| formula | space group | method | result |
|---|---|---|---|
| rhombohedral Rb4Y3USe8 (rubidium yttrium uranium selenide) | R-3m | r²SCAN+rVV10 shifted to the HSE06 gap | refractive index at long wavelengths 2.39; electronic permittivity 5.73; refractive index at 589 nm 2.22; birefringence at long wavelengths 0.344; birefringence at 589 nm 0.022; onset of direct absorption at 1 per μm 1.10 eV |
| monoclinic Li2SrNpF8 (lithium strontium neptunium fluoride) | C2 | r²SCAN shifted to the HSE06 gap | refractive index at long wavelengths 1.50; electronic permittivity 2.25; refractive index at 589 nm 1.51; birefringence at long wavelengths 0.026; birefringence at 589 nm 0.027; Abbe number 77 |
| rhombohedral gadolinium triiodide | R-3 | r²SCAN+rVV10 shifted to the HSE06 gap | refractive index at long wavelengths 2.02; electronic permittivity 4.09; refractive index at 589 nm 2.09; birefringence at long wavelengths 0.025; birefringence at 589 nm 0.032; Abbe number 21 |
| triclinic PdVF6 (palladium vanadium fluoride) | P-1 | r²SCAN+U shifted to the HSE06 gap | refractive index at long wavelengths 1.80; electronic permittivity 3.23; refractive index at 589 nm 1.87; birefringence at long wavelengths 0.065; birefringence at 589 nm 0.093; Abbe number 12 |
| monoclinic GaOF | P21/c | r²SCAN shifted to the HSE06 gap | refractive index at long wavelengths 1.64; electronic permittivity 2.69; refractive index at 589 nm 1.66; birefringence at long wavelengths 0.041; birefringence at 589 nm 0.042; Abbe number 54 |
| monoclinic Sr2AgBr5 (strontium silver bromide) | C2/c | r²SCAN+rVV10 shifted to the HSE06 gap | refractive index at long wavelengths 1.91; electronic permittivity 3.67; refractive index at 589 nm 1.96; birefringence at long wavelengths 0.017; birefringence at 589 nm 0.019; Abbe number 30 |
| tetragonal K5NpO4(O2)2 | I-4 | r²SCAN shifted to the HSE06 gap | refractive index at long wavelengths 1.87; electronic permittivity 3.50; refractive index at 589 nm 2.00; birefringence at long wavelengths 0.076; birefringence at 589 nm 0.281; Abbe number 4.2 |
| trigonal Sr3SeS2 | P-3m1 | r²SCAN+rVV10 shifted to the HSE06 gap | refractive index at long wavelengths 2.11; electronic permittivity 4.45; refractive index at 589 nm 2.20; birefringence at long wavelengths 0.001; birefringence at 589 nm 0.001; Abbe number 17 |
| monoclinic LaGaSe2 (lanthanum gallium selenide) | Pm | r²SCAN+rVV10 shifted to the HSE06 gap | refractive index at long wavelengths 3.34; electronic permittivity 11.2; refractive index at 589 nm 4.31; birefringence at long wavelengths 0.336; birefringence at 589 nm 0.746; onset of direct absorption at 1 per μm 1.72 eV |
| trigonal Cs2LiRuCl6 (cesium lithium ruthenium chloride) | P-3m1 | r²SCAN+rVV10 shifted to the HSE06 gap | refractive index at long wavelengths 1.83; electronic permittivity 3.35; refractive index at 589 nm 1.91; birefringence at long wavelengths 0.023; birefringence at 589 nm 0.087; onset of direct absorption at 1 per μm 2.22 eV |
| monoclinic FrGaS2 (francium gallium sulfide) | C2/c | r²SCAN+rVV10 shifted to the HSE06 gap | refractive index at long wavelengths 2.01; electronic permittivity 4.04; refractive index at 589 nm 2.07; birefringence at long wavelengths 0.107; birefringence at 589 nm 0.117; Abbe number 24 |
| rhombohedral CuNbO3 (copper niobium oxide) | R-3c | r²SCAN shifted to the HSE06 gap | refractive index at long wavelengths 2.99; electronic permittivity 8.94; refractive index at 589 nm 3.59; birefringence at long wavelengths 0.039; birefringence at 589 nm 0.880; onset of direct absorption at 1 per μm 1.57 eV |
| triclinic Cu5Mn2(PO4)4(OH)2 | P-1 | r²SCAN+U shifted to the HSE06 gap | refractive index at long wavelengths 1.82; electronic permittivity 3.33; refractive index at 589 nm 1.88; birefringence at long wavelengths 0.112; birefringence at 589 nm 0.142; Abbe number 17 |
| Sr2PaP3 | C2/m | r²SCAN+rVV10 shifted to the HSE06 gap | refractive index at long wavelengths 3.18; electronic permittivity 10.1; refractive index at 589 nm 4.20; birefringence at long wavelengths 0.194; birefringence at 589 nm 0.848; onset of direct absorption at 1 per μm 1.71 eV |
| rhombohedral TlCO3 | R-3 | r²SCAN shifted to the HSE06 gap | refractive index at long wavelengths 1.89; electronic permittivity 3.56; refractive index at 589 nm 1.94; birefringence at long wavelengths 0.207; birefringence at 589 nm 0.232; Abbe number 20 |
| monoclinic Rb2TlPuCl6 (rubidium thallium plutonium chloride) | P21/c | r²SCAN+rVV10 shifted to the HSE06 gap | refractive index at long wavelengths 1.66; electronic permittivity 2.76; refractive index at 589 nm 1.68; birefringence at long wavelengths 0.009; birefringence at 589 nm 0.009; Abbe number 46 |